Computed values

NaAg$_{3}$ZrS$_{4}$ (space group P$\bar{4}$3m) by rev-vdW-DF2 -> cell volume V 227.1 Å³, number of atoms in the cell 9
Pd8P (space group Cmmm) by r2SCAN meta-GGA -> volume of the unit cell (18 atoms) 269.1 Å³, volume per atom 14.95 Å³
PdPtIn$_{2}$ (space group P$\bar{3}$m1) by r2SCAN meta-GGA -> unit cell volume 302.2 Å³, number of atoms in the cell 16
Sr$_{2}$CuGaO$_{3}$S (space group P4/nmm) by r2SCAN meta-GGA -> volume of the unit cell (Z = 2) 234.6 Å³
CSi2 (space group I-4m2) by DFT (PBEsol) -> volume of the unit cell (12 atoms) 154.4 Å³, volume per atom 12.87 Å³
HfMoGe$_{2}$ (space group Imm2) by HSE06 hybrid DFT -> conventional cell volume 144.3 Å³, number of atoms in the cell 8
AgCuAl (space group P3m1) by DFT-LDA -> unit cell volume (Z = 1) 42.26 Å³
orthorhombic EuMnO$_{3}$ by HSE06+D3 -> unit cell volume 228.4 Å³, number of atoms in the cell 20
CrTeS (space group F$\bar{4}$3m) by r2SCAN meta-GGA -> unit-cell volume 1085 Å³, number of atoms in the cell 48
As$_{7}$Cl$_{3}$ (space group P$\bar{3}$) by r2SCAN+rVV10 -> volume of the conventional unit cell 538.8 Å³, number of atoms in the cell 20
YCu8 (space group Immm) by r2SCAN meta-GGA -> volume of the unit cell (Z = 14) 1702 Å³, volume per atom 13.51 Å³
Cu$_{3}$VSe$_{2}$Te$_{2}$ (space group I$\bar{4}$m2) by MACE-MPA-0 (machine-learned potential) -> conventional cell volume (32 atoms) 783.7 Å³
rocksalt LaP (space group Fm$\bar{3}$m) by PET-OMat-S (machine-learned potential) -> volume of the unit cell 221.7 Å³, number of formula units Z 4, volume per atom 27.71 Å³
In$_{2}$GaAl$_{2}$P$_{5}$ (space group R3m) by GFN1-xTB (tight binding) -> cell volume (hexagonal axes) 700.0 Å³, number of atoms in the cell 30
NaAs (space group F-43m) by BLYP -> unit cell volume (8 atoms) 296.0 Å³, volume per atom 36.99 Å³
Pd4Cu3In2 (space group C2/m) by MACE-MPA-0 (machine-learned potential) -> unit cell volume (18 atoms) 277.9 Å³